Simulation summary

Compound; Space group; System; Functional; Result
Ta3NbAu; P-1; -; r²SCAN; electronic density of states at the Fermi level N(E_F) 0.89 per eV per atom
C14H8N6S2; P-1; -; r2SCAN+rVV10; "electron effective mass m_n* (density of states) 6.5 m0; N_C (300 K) 4.2e+20 cm^-3; energy offset of the second conduction band from the first 0.03 eV; hole mass 8.6 m0; hole DOS effective mass 7.9 m0; N_v at 300 K 5.5e+20 cm^-3"
Rb2CuScCl6; Fm-3m; -; r2SCAN+rVV10; "V_zz(Rb) 0.00 ×10²¹ V/m²; V_zz(Cu) 0.00 ×10²¹ V/m²; V_zz(Sc) 0.00 ×10²¹ V/m²; V_zz(Cl) 8.01 ×10²¹ V/m²; asymmetry parameter η of the Cl EFG tensor 0.00; Cl NQCC (absolute value) 15.8 MHz"
Fm-3m Al(100)/P4/mmm CoPt(001); -; -; r2SCAN+rVV10; "separation work 4.31 J/m^2; shortest interatomic distance across the interface 2.40 Å; CPD -0.896 eV"
Ag2InAlSe4; I-4; CB electrons; r2SCAN + spin-orbit coupling; "peak thermoelectric power factor per relaxation time at 300 K 1.4 ×10¹⁰ W/(m K² s); peak thermoelectric power factor per relaxation time at 600 K 3.8 ×10¹⁰ W/(m K² s); peak thermoelectric power factor per relaxation time at 900 K 6.8 ×10¹⁰ W/(m K² s)"
KHgAs; P63/mmc; -; r2SCAN+rVV10; "4p orbital population per As atom (occupied states) 4.4; occupied As 4p band centre relative to E_F -2.19 eV"
Sr3Ge4O12; Im-3m; -; r²SCAN; "root-mean-square Fermi speed ⟨v_F²⟩^(1/2) 2.37 10⁵ m/s; a-axis plasma frequency 2.04 eV; ω_p,b 2.04 eV; plasma frequency along the c axis 2.04 eV"
BaSc4Ir3Cu; P4/nmm; -; r²SCAN; "theoretical density 8.36 g/cm^3; atomization energy per atom 5.56 eV per atom; DOS at the Fermi level 0.529 per eV per atom"